## amorphous HfSiO4, Cl on O's site, mean over sites
HSE06 results
remark: this method missed its lab check; a learned potential made the glass; only 2 of 6 sites gave a value
Et − EV, vertical transition 0 → -1: 5.88 eV
Ec − E_vert(0→-1): 0.03 eV